DFT results

SrCrRuP₂ [I4̄m2] was studied in r²SCAN, where its ΔE_hull equals 0.0 meV atom⁻¹, its cohesive energy equals 4.58 eV/atom, its N(E_F) equals 0.32 per eV per atom, its γ_bare equals 3.75 mJ/(mol K²) and its crystallographic density D_x equals 5.43 g cm⁻³.
Within r²SCAN, LaPt3Ge2 [P63/mmc] is found to have a ΔE_hull of 90 meV atom⁻¹, a cohesive energy of 5.64 eV/atom, a N(E_F) of 0.45 per eV per atom, a γ_bare of 6.42 mJ/(mol K²), a crystallographic density D_x of 12.8 g cm⁻³ and an E_form (SOC) of -0.821 eV/atom.